Computed values

DFT (PBEsol) gives Cd2SnGeP4 [Fmm2] a density of 4.748 g/cm^3 and an average nearest-neighbor distance of 2.421 Å.
r2SCAN meta-GGA predicts that Y3Si5ON9 [Pbcm] has a density of 4.26 g/cm^3, an energy above the lowest-energy combination of other phases of -26 meV/atom and an E_coh of 6.30 eV per atom.
r2SCAN meta-GGA predicts that scandium iridium sulfide (ScIrS3) [P-1] has a density of 5.70 g/cm^3, an energy above the lowest-energy combination of other phases of 32 meV/atom and an E_coh of 5.32 eV per atom.
r2SCAN meta-GGA gives scandium oxide (Sc7O8) [Fm-3m] a density of 4.28 g/cm^3, an E_coh of 6.74 eV per atom and an electronic DOS g(E_F) of 0.305 per eV per atom.
r2SCAN meta-GGA predicts that indium molybdenum oxide (InMoO3) [P-1] has a density of 7.07 g/cm^3, an energy above the lowest-energy combination of other phases of 144 meV/atom and an E_coh of 5.05 eV per atom.
r²SCAN+rVV10 gives BaRhAuBi2 intermetallic [P21/m] a density of 10.8 g/cm^3.
r²SCAN+rVV10 predicts that amorphous Hf31Ta26Sr23Si20 oxide (remark: a learned potential made the glass) has a density of 6.454 g/cm^3, a Young's modulus E of 79.649 GPa, a cation coordination number (mean) of 5.831, a mean bond length ⟨d⟩ of 2.147 Å and a ΔE_f of -3.333 eV per atom.
r2SCAN meta-GGA predicts that vanadium phosphide (V3P) [I-4] has a density of 5.99 g/cm^3, an energy above the lowest-energy combination of other phases of 16 meV/atom, an E_coh of 5.07 eV per atom and an electronic DOS g(E_F) of 0.71 per eV per atom.
r2SCAN meta-GGA gives Ba8Sc3Sb5O24 [Pm-3m] a density of 6.49 g/cm^3, an energy above the lowest-energy combination of other phases of 23 meV/atom and an E_coh of 5.49 eV per atom.
r2SCAN meta-GGA gives MgAg5Zn4 [P4/mmm] a density of 8.57 g/cm^3, an energy above the lowest-energy combination of other phases of 16 meV/atom, an E_coh of 2.26 eV per atom and an electronic DOS g(E_F) of 0.23 per eV per atom.
r2SCAN meta-GGA predicts that Ca5MgZn8O2N8 [P63mc] has a density of 4.99 g/cm^3, an energy above the lowest-energy combination of other phases of 30 meV/atom and an E_coh of 3.77 eV per atom.
a learned potential predicts that melt-quenched amorphous silicon scandium aluminum oxynitride (Sc/(Si+Sc+Al) = 0.13, Al/(Si+Sc+Al) = 0.08, N/(N+O) = 0.26) has a density of 2.668 g/cm^3, a number density of 76.598 atoms/nm³ and a mean coordination number (CN) of cations of 4.182.
r2SCAN meta-GGA gives Rh2VSn intermetallic [I4/mmm] a density of 10.23 g/cm^3, an energy above the lowest-energy combination of other phases of -24 meV/atom, an E_coh of 5.19 eV per atom and an electronic DOS g(E_F) of 0.37 per eV per atom.
r²SCAN+rVV10 gives melt-quenched amorphous Ta0.82Al0.18O2.32 (remark: a learned potential made the glass) a density of 7.015 g/cm^3, a Young's modulus E of 92.220 GPa, a cation coordination number (mean) of 5.422, a mean bond length ⟨d⟩ of 1.934 Å and a ΔE_f of -3.042 eV per atom.
r2SCAN meta-GGA predicts that BiSbO2S [Cmc21] has a density of 7.52 g/cm^3, an energy above the lowest-energy combination of other phases of 48 meV/atom and an E_coh of 3.72 eV per atom.
r2SCAN meta-GGA predicts that Ca3O2 [Pmmn] has a density of 2.69 g/cm^3, an energy above the lowest-energy combination of other phases of 44 meV/atom, an E_coh of 4.92 eV per atom and an electronic DOS g(E_F) of 0.18 per eV per atom.
r²SCAN+U+rVV10 predicts that cobalt hafnium tin oxide (CoHfSnO6) [P6322] has a density of 7.55 g/cm^3 and an energy above the lowest-energy combination of other phases of 220 meV/atom.
r2SCAN meta-GGA gives ZrTaSi2PS [P4/nmm] a density of 6.71 g/cm^3, an energy above the lowest-energy combination of other phases of 78 meV/atom, an E_coh of 5.83 eV per atom and an electronic DOS g(E_F) of 0.19 per eV per atom.
r2SCAN meta-GGA predicts that titanium iron antimonide (Ti5Fe4Sb4) [R3m] has a density of 7.18 g/cm^3, an energy above the lowest-energy combination of other phases of 102 meV/atom, an E_coh of 4.32 eV per atom and an electronic DOS g(E_F) of 0.39 per eV per atom.
r²SCAN+rVV10 predicts that melt-quenched amorphous Ge0.16Sb0.16Se0.68 (remark: a learned potential made the glass) has a density of 4.565 g/cm^3, a Young's modulus E of 15.817 GPa, a mean coordination of 2.523, a mean bond length ⟨d⟩ of 2.478 Å and a ΔE_f of -0.169 eV per atom.
r2SCAN meta-GGA gives Hf3MoCN3 [Pm-3m] a density of 12.29 g/cm^3, an average nearest-neighbor distance of 2.262 Å, an a of 4.525 Å and a ⟨d_NN⟩ (Mo site, 6-fold coordination) of 2.262 Å.
r²SCAN+rVV10 gives cesium scandium tungsten oxide (CsScW2O8) [P-3m1] a density of 4.81 g/cm^3, an energy above the lowest-energy combination of other phases of 43 meV/atom and an E_coh of 6.42 eV per atom.
r²SCAN+rVV10 predicts that melt-quenched amorphous Ta0.57Hf0.36Si0.07O2.285 (remark: a learned potential made the glass) has a density of 7.65 g/cm^3.
r²SCAN+rVV10 predicts that chalcopyrite zinc silicon phosphide has a density of 3.44 g/cm^3, an energy above the lowest-energy combination of other phases of -161 meV/atom and an E_coh of 3.80 eV per atom. In the lab, ZnSiP2 (I-42d) shows a density of 3.39 g/cm³ (X-ray).
r²SCAN+rVV10 gives zinc-blende aluminium phosphide a density of 2.35 g/cm^3, an energy above the lowest-energy combination of other phases of -561 meV/atom and an E_coh of 4.37 eV per atom. In experiments on it, the density is 2.4 g/cm³ (cubic, 300 K) and the cohesive energy is 193 kcal/mol (four-coordinate structure).
r2SCAN meta-GGA predicts that silver ruthenium vanadium oxide (AgRuVO6) [C2/c] has a density of 5.76 g/cm^3.
r2SCAN meta-GGA gives strontium platinum aluminum arsenide (Sr2Pt7AlAs3) [I-4m2] a density of 12.32 g/cm^3, an energy above the lowest-energy combination of other phases of 27 meV/atom, an E_coh of 5.12 eV per atom and an electronic DOS g(E_F) of 0.33 per eV per atom.
r²SCAN+rVV10 predicts that melt-quenched amorphous Sb0.33Te0.31Se0.36 (remark: a learned potential made the glass) has a density of 5.49 g/cm^3.
r2SCAN meta-GGA gives Sr2ZrSe4 [P21/c] a density of 4.95 g/cm^3, an energy above the lowest-energy combination of other phases of 51 meV/atom and an E_coh of 4.75 eV per atom.
DFT (PBEsol) predicts that ScPt4Zn11 [P4/mmm] has a density of 11.33 g/cm^3, an energy above the lowest-energy combination of other phases of 25 meV/atom and an electronic DOS g(E_F) of 0.23 per eV per atom.
r2SCAN meta-GGA gives barium zinc niobate [P-3m1] a density of 6.49 g/cm^3, an energy above the lowest-energy combination of other phases of -24 meV/atom and an E_coh of 6.06 eV per atom. Experimentally, it has a density of 6.511 g/cm³ (1:2 ordered hexagonal perovskite, theoretical density from lattice parameters).
r²SCAN+rVV10 predicts that zinc tin oxide (Zn3SnO5) [P63/mmc] has a density of 5.60 g/cm^3, an energy above the lowest-energy combination of other phases of 194 meV/atom and an E_coh of 4.10 eV per atom.